Simulation summary

| formula | symmetry | functional | result |
|---|---|---|---|
| Cs2Au2Se3S | Amm2 | HSE06 | volume of the unit cell 522.5 Å³; number of formula units Z 2 |
| Heusler LuPd2Pb | Fm-3m | LAK | volume of the unit cell 333.3 Å³; number of atoms in the cell 16 |
| PbTaSe2 | P-6m2 | r²SCAN | volume of the unit cell (Z = 1) 98.04 Å³ |
| Li2NiF5 | C2/c | PBE+U | volume of the unit cell 331.5 Å³; number of atoms in the cell 32 |
| Ca2CuNSe | P4/mmm | r²SCAN | volume of the unit cell 91.30 Å³; number of atoms in the cell 5 |
| ZrFeNi2Pd2 | Imm2 | r²SCAN | volume of the unit cell 173.8 Å³; number of formula units Z 2 |
| KNaMnH9 | Pnma | r²SCAN | volume of the unit cell (Z = 4) 445.0 Å³ |
| BaCa2O3 | P-3m1 | r²SCAN | volume of the unit cell (6 atoms) 96.24 Å³ |